1. Zn2Sn2As3N [C2]: HSEsol net moment 0.00 μB/formula unit